Computed values

Ca₄Cr₇Al₅₁ in #164 by DFT (r2SCAN) -> volume 16.6 Å³/atom